Simulation summary

orthorhombic BaLaO2Br in #63 / r²SCAN+D3 / density: 5.35 g/cm³ / energy above competing phases: 48 meV/atom